Simulation summary

formula	space group	system	theory	remark	result
RbNa2VO4	I-42m	-	SCAN+rVV10	doubtful	directionally averaged hole effective mass (harmonic mean) 3.447 m0
CaMgBiCl	R-3m	-	r2SCAN+D4	-	directionally averaged hole effective mass (harmonic mean) 0.332 m0
Mg3Zn3S2Te4	P1	-	PBEsol+U	doubtful	directionally averaged hole effective mass (harmonic mean) 0.635 m0
HgSrBaSb2	#36	-	r2SCAN	-	directionally averaged hole effective mass (harmonic mean) 0.179 m0
HgCd2Mg3Se6	#156	at p = 8 GPa	PBEsol	-	directionally averaged hole effective mass (harmonic mean) 0.335 m0
CuKC2	#123	-	LDA	-	directionally averaged hole effective mass (harmonic mean) 1.103 m0
Pb2ZnWO6 (lead zinc tungstate)	#87	-	GAM	doubtful	directionally averaged hole effective mass (harmonic mean) 1.065 m0
Be3SO2	#36	-	r2SCAN	doubtful	directionally averaged hole effective mass (harmonic mean) 1.620 m0
TlAg2CsCl4	#10	-	r2SCAN	doubtful	directionally averaged hole effective mass (harmonic mean) 1.447 m0
Mg5SrAs4	#164	-	PBEsol	-	directionally averaged hole effective mass (harmonic mean) 0.199 m0; polycrystalline shear modulus in the Voigt-Reuss-Hill approximation 29.66 GPa; E_Hill 75.16 GPa; elastic modulus C11 97.50 GPa; elastic modulus C12 43.30 GPa
CS2 (carbon disulfide)	#136	-	rVV10	doubtful	directionally averaged hole effective mass (harmonic mean) 1.033 m0
Sr3MgZr4O12	P-42m	-	PBEsol	-	directionally averaged hole effective mass (harmonic mean) 1.068 m0
C8H8ClNO6	P-1	-	r2SCAN+D3(BJ)	doubtful	directionally averaged hole effective mass (harmonic mean) 4.959 m0
NbScMg2O6	#225	-	r2SCAN	doubtful	directionally averaged hole effective mass (harmonic mean) 1.537 m0
SnGe2Br6	#12	-	rVV10	doubtful	directionally averaged hole effective mass (harmonic mean) 1.787 m0
ordered CsAuSe0.5S2.5	#5	-	TPSS	doubtful	directionally averaged hole effective mass (harmonic mean) 1.922 m0
BaCaHgP2	Cmc21	-	GLLB-SC	-	directionally averaged hole effective mass (harmonic mean) 0.297 m0
CdLi2SiSeSTe2	#8	-	PBEsol	doubtful	directionally averaged hole effective mass (harmonic mean) 0.628 m0
Pb3MgSe2Te2	#160	biaxial ε∥ = -2%, (10-10) plane	PBEsol	-	directionally averaged hole effective mass (harmonic mean) 0.130 m0; energy relative to the unstrained structure 5.840 meV/atom; direction-averaged in-plane stress σip (positive for tension) -1.631 GPa
Mg2CaSe3	#164	-	LDA	-	directionally averaged hole effective mass (harmonic mean) 0.365 m0
Li6NI3	#164	-	r2SCAN	-	directionally averaged hole effective mass (harmonic mean) 1.249 m0
CO2	P42/mnm	at 1 GPa	rVV10	doubtful: two programs disagree under rVV10	directionally averaged hole effective mass (harmonic mean) 2.618 m0
SrLi4Sb2	#166	-	BEEF-vdW	-	directionally averaged hole effective mass (harmonic mean) 0.306 m0
Pb4BeSSe4	#160	-	r2SCAN	-	directionally averaged hole effective mass (harmonic mean) 0.623 m0